[DFT (r2SCAN)] NbGaAl (Cmcm): cell volume V = 194.6 Å³, number of formula units Z = 4
[HSE12s] Zr2TiCo2Si3 (Cmc21, orthorhombic): cell volume V = 466.5 Å³, number of formula units Z = 4
[r²SCAN+U] Rb16Fe15PdF48 (Fmmm, orthorhombic): cell volume V = 4691 Å³, number of formula units Z = 4
[r²SCAN+rVV10] La5Ge2Te2 (Cmce, orthorhombic): cell volume V = 1114 Å³, number of atoms in the cell = 36